DFT results

FO4Sb3 [P2/c] was studied in r²SCAN, where its energy above the convex hull equals 15 meV per atom, its cohesive energy (E_coh) equals 4.06 eV per atom, its density equals 5.64 g/cm³ and its spin-orbit-corrected formation energy per atom equals -1.566 eV per atom.
BiF8K2 [C2/m] was studied in r²SCAN, where its total spin magnetization with SOC equals 1.00 μB per formula unit.
Ba2NiAuAs2 [P-6m2] was studied in r2SCAN+rVV10 (remark: metallic, and in good metals electrons carry most of the heat), where its charge-carrier thermal conductivity LσT at 300 K calculated with r²SCAN equals 24 W/(m K), its K/G equals 2.00, its speed of longitudinal sound waves equals 3.83 km/s, its shear sound velocity equals 2.10 km/s, its Debye sound velocity vD equals 2.34 km/s, its Debye temperature TD equals 237 K and its glass limit of κ_lat equals 0.52 W/(m K).
CoHf4Ru3 [Pmmm] (+1% biaxial strain in the (001) plane) was studied in MS0, where its density of states within about 0.2 eV of the Fermi energy equals 0.384 states/eV per atom, its electron spin polarization in an energy window around EF equals 44.05 % and its highest spin moment of any atom equals 1.490 μB.
Within HSE06, I-42d CuAlTe2(103) on I-42d AgInS2(103) (remark: not checked against measurements) is found to have a valence band offset (CuAlTe2 relative to AgInS2) of 0.96 eV and a conduction band offset (CuAlTe2 relative to AgInS2) of 1.62 eV.
the Ag2Ni2Pt3(001) surface [I4/mmm] was studied in r²SCAN, where its surface energy equals 1.11 J m-2.
MgNi6Sn6 [P6/mmm] was studied in r²SCAN, where its formation enthalpy equals -0.13 eV per atom.
Within r²SCAN, Li2MnN2 [Ibam] is found to have a calculated smallest direct gap of 0.83 eV.